Task: estimate the DFT (r2SCAN) result for a (111) slab of Th$_3$Tl$_5$ (Cmcm) (Th termination above Th and 3 Tl).
Answer: outward displacement of the outermost Th atoms relative to the slab centre -0.32 angstrom

Q: What does DFT (r2SCAN) give for the (0001) surface of SmCuSi (P63/mmc) (ending in half a plane of Sm over CuSi)?
A: The outward displacement of the outermost Sm atoms relative to the slab centre is -0.36 angstrom.

Task: estimate the r2SCAN+rVV10 result for a (102) slab of In$_4$As$_3$Te (I-42m) (In termination above In$_2$As$_3$Te).
Answer: outward displacement of the outermost In atoms relative to the slab centre -0.64 angstrom

Task: estimate the DFT (r2SCAN) result for a (110) slab of D03 Fe$_3$Al (Fe$_3$Al termination above Fe$_3$Al).
Answer: outward displacement of the outermost Al atoms relative to the slab centre 0.05 angstrom

Q: What does DFT (r2SCAN) give for the (100) surface of Ni3Pt (P4/mmm) (ending in half a plane of Ni over NiPt)?
A: The outward displacement of the outermost Ni atoms relative to the slab centre is -0.21 angstrom.

Task: estimate the DFT (r2SCAN) result for a (01-12) slab of AgRuO$_3$ (R-3) (O termination above O).
Answer: outward displacement of the outermost O atoms relative to the slab centre -0.26 angstrom

Task: estimate the DFT (r2SCAN) result for the (100) surface of Pd5B2 (C2/c) (ending in Pd over B).
Answer: outward displacement of the outermost Pd atoms relative to the slab centre -0.08 angstrom

Q: What does DFT (r2SCAN) give for the (001) surface of tetragonal MnCuAs (P4/nmm) (ending in Mn over As)?
A: The outward displacement of the outermost Mn atoms relative to the slab centre is -0.24 angstrom.